Q: What does MACE-MPA-0 (machine-learned potential) give for Ni5Si2 in No. 15?
A: The unit cell volume is 311.0 Å³ and the number of formula units Z is 4.

Task: estimate the r²SCAN+U result for Mg7Mn2V3O12 in No. 2.
Answer: volume of the conventional unit cell 234.5 Å³, number of atoms in the cell 24 and volume per atom 9.770 Å³

Task: estimate the DFT (PBEsol) result for Co2NiAl in No. 160.
Answer: volume of the unit cell (hexagonal axes, 24 atoms) 267.7 Å³ and volume per atom 11.15 Å³

Q: What does PET-OMAD-S+D3(BJ) (machine-learned potential) give for GaAl2As3 in No. 156?
A: The unit cell volume is 133.0 Å³ and the number of atoms in the cell is 6.

Q: What does PET-OMAD-S (machine-learned potential) give for Sc4Ti4Si3Ge in No. 107?
A: The cell volume V is 424.1 Å³ and the number of atoms in the cell is 24.

Q: What does r2SCAN meta-GGA give for TbRh4B4 in P42/nmc?
A: The unit-cell volume (18 atoms) is 209.2 Å³ and the volume per atom is 11.62 Å³.

Q: What does HSE06+D3 give for tetragonal PbO?
A: The unit-cell volume is 76.44 Å³ and the number of formula units Z is 2.

Q: What does r2SCAN meta-GGA give for Mg2Pb in No. 225?
A: The conventional cell volume (12 atoms) is 317.6 Å³.

Task: estimate the MACE-MPA-0 (machine-learned potential) result for Zr4SeS3 in I4mm.
Answer: cell volume 303.6 Å³ and number of atoms in the cell 16

Q: What does DFT (PBEsol) give for PbMoF6 in R-3?
A: The cell volume V (hexagonal axes, Z = 3) is 448.0 Å³.

Q: What does DFT (PBEsol) give for Ag4SrP2 in No. 166?
A: The unit cell volume (hexagonal axes) is 399.9 Å³ and the number of formula units Z is 3.

Task: estimate the r2SCAN meta-GGA result for CoCuAl in No. 107.
Answer: unit cell volume 69.37 Å³ and number of atoms in the cell 6

Q: What does DFT (PBE) give for Fe4Ni in I4/mmm?
A: The cell volume is 116.8 Å³ and the number of formula units Z is 2.

Q: What does r2SCAN meta-GGA give for Y2PdGa in No. 51?
A: The unit cell volume (8 atoms) is 185.7 Å³.

Task: estimate the PET-MAD-S 1.6+D3(BJ) (machine-learned potential) result for Zn2SnSiAs4 in No. 82.
Answer: conventional cell volume 366.9 Å³ and number of formula units Z 2

Q: What does DFT (PBEsol) give for PbHg2ZnTe4 in Pmm2?
A: The volume of the conventional unit cell is 281.5 Å³ and the number of atoms in the cell is 8.

Q: What does DFT (PBEsol) give for RhAuAg4 in No. 47?
A: The volume of the conventional unit cell (Z = 1) is 96.91 Å³.

Q: What does r²SCAN+D3(BJ)-ATM give for AlZrZnSn in No. 47?
A: The unit cell volume is 73.53 Å³ and the number of formula units Z is 1.

Task: estimate the DFT (PBEsol) result for Fe3Sn2 in R-3m.
Answer: unit cell volume (hexagonal axes) 463.6 Å³, number of atoms in the cell 30 and volume per atom 15.45 Å³

Task: estimate the DFT (PBEsol) result for CuAgSb2O4 in P1 (remark: doubtful: it relaxed to a cell whose proportions differ from the given one's by over 8%).
Answer: volume of the conventional unit cell 130.8 Å³ and number of atoms in the cell 8

Task: estimate the DFT (PBEsol) result for Hg4TeSe3 in No. 215.
Answer: volume of the unit cell (8 atoms) 243.0 Å³

Q: What does DFT (PBEsol) give for rutile (TiO2)?
A: The unit cell volume is 62.30 Å³ and the number of formula units Z is 2.

Q: What does r2SCAN meta-GGA give for LiBa2Pb6 in No. 225?
A: The cell volume V is 1165 Å³, the number of atoms in the cell is 36 and the volume per atom is 32.36 Å³.

Q: What does PET-OMat-S (machine-learned potential) give for SrMgZnSi2 in No. 131?
A: The cell volume V (Z = 2) is 210.3 Å³.

Q: What does r2SCAN meta-GGA give for Hf6V2Ge in No. 164?
A: The unit cell volume is 550.5 Å³, the number of formula units Z is 3 and the volume per atom is 20.39 Å³.

Task: estimate the HSE12 result for FeSi-type AuBe.
Answer: cell volume 102.6 Å³ and number of formula units Z 4

Task: estimate the RPBE result for CsRbMg2Br3I3 in No. 187.
Answer: unit-cell volume 436.0 Å³ and number of formula units Z 1

Task: estimate the SevenNet-l3i5 (machine-learned potential) result for CsK2CdF5 in No. 71.
Answer: unit cell volume (Z = 2) 371.5 Å³

Q: What does r²SCAN+rVV10 give for scheelite LuNbO4?
A: The conventional cell volume (24 atoms) is 281.8 Å³.

Q: What does MACE-MPA-0 (machine-learned potential) give for WSi2 in Fddd?
A: The unit-cell volume (24 atoms) is 322.2 Å³ and the volume per atom is 13.43 Å³.

Task: estimate the r2SCAN meta-GGA result for Rb3VO4 in I-42m.
Answer: cell volume (Z = 2) 362.0 Å³ and volume per atom 22.63 Å³

Task: estimate the DFT (PBE) result for H2InCrO4 in Pm.
Answer: cell volume (Z = 1) 73.30 Å³